Simulation summary

Task: estimate the r2SCAN result for CoSbS in R3m.
Answer: volume of the unit cell (hexagonal axes) 169.9 Å³ and number of atoms in the cell 9

Task: estimate the SevenNet-0+D3(BJ) (machine-learned potential) result for BiLiCs2Cl6 in Fm-3m, No. 225.
Answer: unit-cell volume (Z = 4) 1179 Å³ and volume per atom 29.48 Å³

Task: estimate the PET-MAD-S 1.6+D3(BJ) (machine-learned potential) result for BiSeCl in Cmc21.
Answer: unit cell volume (12 atoms) 354.1 Å³ and volume per atom 29.51 Å³

Q: What does MEAM (force field) give for NiFe2 in I4/mmm, No. 139?
A: The unit cell volume is 69.68 Å³ and the number of atoms in the cell is 6.